Simulation summary

1. AgGaP2Se6 (P-31c): r2SCAN+D3(BJ) formation enthalpy -0.27 eV per atom
2. Ta2BSe2 (R-3m, no. 166): LAK (remark: doubtful: it includes the strain energy of another functional's geometry) formation enthalpy -0.83 eV per atom
3. dysprosium gallium garnet (Dy3Ga5O12): DFT-PBEsol formation enthalpy -2.64 eV per atom
4. CdMg2Se3 (Immm): PET-MAD-S 1.6 (machine-learned potential) formation enthalpy -1.18 eV per atom